scheelite-type WSrO4, carriers: electrons | PBEsol, with the gap widened to HSE06's | ion-clamped dielectric constant (Eg increased to the HSE06 value): 3.2 | static permittivity εs (HSE06-corrected band gap): 9.3